Computed values

ErFeO3 orthoferrite
functional: r²SCAN
AFM transition temperature T_N with 4f local moments omitted: 610 K
mean-field transition temperature T_MF without 4f moments: 831 K
θ_CW without 4f moments: -777 K
energy span of the magnon dispersion: 95 meV
maximum magnon velocity: 33 km s⁻¹